DFT results

rhombohedral As4Ga4HgS in R3m
functional: r2SCAN+rVV10
volume of the unit cell (hexagonal axes, 30 atoms): 691.2 Å³

CHf2Pb MAX phase
functional: DFT-r2SCAN
volume of the unit cell (8 atoms): 143.6 Å³

trigonal AgCoSb2 in P-3m1
functional: HSE12
volume of the unit cell: 80.03 Å³
number of formula units Z: 1

orthorhombic AlPd2Sr2 in Immm
functional: DFT-r2SCAN
volume of the unit cell: 246.8 Å³
number of atoms in the cell: 10

orthorhombic NbO8V2W in Cmmm
functional: DFT (LDA)
volume of the unit cell: 246.6 Å³
number of formula units Z: 2

YLuIn2Al4 in P4/mmm
functional: DFT-r2SCAN
volume of the unit cell: 162.9 Å³
number of formula units Z: 1

Ta4Nb4Ru in I4/mmm
functional: DFT-r2SCAN
volume of the unit cell (Z = 2): 312.8 Å³

monoclinic Ho2PmSe6Tl3 in C2/m
functional: r2SCAN+rVV10
volume of the unit cell: 689.5 Å³
number of formula units Z: 2
volume per atom: 28.73 Å³

monoclinic C3H3IN2O3 in P21/m
functional: r2SCAN+D3(BJ)
volume of the unit cell: 310.5 Å³
number of atoms in the cell: 24

monoclinic Ca4N6NbTa in C2
functional: optB88-vdW
volume of the unit cell: 371.4 Å³
number of formula units Z: 2

tetragonal CuLaOS in P4/nmm
functional: DFT-PBEsol
volume of the unit cell: 129.8 Å³
number of atoms in the cell: 8

monoclinic Be3Lu4O9 in P21/c
functional: r2SCAN0
volume of the unit cell (Z = 4): 761.0 Å³